Within PBEsol, on the structure from r2SCANh, ZnHfN2 (space group No. 156) is found to have an electronic dielectric constant calculated with PBEsol of 8.40.